Simulation summary

| Crystal | Theory | Remark | Result |
|---|---|---|---|
| SnS2 monolayer/Ti3C2Cl2 interface | r2SCAN+rVV10 | - | energy per unit area to separate the interface into unrelaxed slabs 0.233 J/m2; interface distance d 3.362 angstrom; work function Φ of the contact 4.504 eV; vacuum level change (sheet-covered minus bare surface) 0.697 eV |
| monolayer PtSe2 on Fe(110) | r2SCAN+rVV10 | - | energy per unit area to separate the interface into unrelaxed slabs 1.82 J/m2; interface distance d 2.16 angstrom; work function Φ of the contact 4.91 eV; vacuum level change (sheet-covered minus bare surface) 0.112 eV |
| MoTe2 monolayer/Tl(0001) interface | r2SCAN+rVV10 | - | energy per unit area to separate the interface into unrelaxed slabs 0.499 J/m2; interface distance d 3.15 angstrom; work function Φ of the contact 3.59 eV; vacuum level change (sheet-covered minus bare surface) 0.518 eV |
| monolayer GeS on PtTe | r2SCAN+rVV10 | - | energy per unit area to separate the interface into unrelaxed slabs 0.353 J/m2; interface distance d 3.22 angstrom; work function Φ of the contact 4.761 eV; vacuum level change (sheet-covered minus bare surface) -0.011 eV |
| Bi2Te3 monolayer/ZrTe2 interface | r2SCAN+rVV10 | - | energy per unit area to separate the interface into unrelaxed slabs 0.253 J/m2; interface distance d 3.56 angstrom; work function Φ of the contact 4.95 eV; vacuum level change (sheet-covered minus bare surface) -0.0849 eV |
| α-In2Se3 monolayer (octahedral In down)/Al(111) interface | r2SCAN+rVV10 | - | energy per unit area to separate the interface into unrelaxed slabs 0.782 J/m2; interface distance d 2.581 angstrom; work function Φ of the contact 4.081 eV |
| Bi2Se3 monolayer/Td-WTe2 interface | r2SCAN+rVV10 | - | energy per unit area to separate the interface into unrelaxed slabs 0.268 J/m2; interface distance d 3.214 angstrom; work function Φ of the contact 4.742 eV; vacuum level change (sheet-covered minus bare surface) 0.199 eV |
| monolayer SnS on AuAl2(111) | r2SCAN+rVV10 | the sheet didn't stay whole | energy per unit area to separate the interface into unrelaxed slabs 1.21 J/m2; interface distance d 2.42 angstrom; work function Φ of the contact 4.45 eV |